Calculations on tetragonal Sc2Co in No. 140 with HSEsol yield a unit-cell volume (12 atoms) of 226.8 Å³.